With r²SCAN with HSE06 band edges, we obtain for Os deposited on AlP(110) (remark: this method failed a lab check: a barrier's change between two contacts on one III–V crystal; this method failed a lab check: a barrier's change between two nitrides or other such compounds on Si or Ge) an electron barrier height of 0.427 eV and a hole barrier height of 1.83 eV.